First-principles data

Task: estimate the r²SCAN result for Ca2LaZn2Ga2 (R-3m).
Answer: 450 nm reflectance 49 %, 550 nm reflectance 52 %, 633 nm reflectance 58 % and 650 nm reflectance 58 %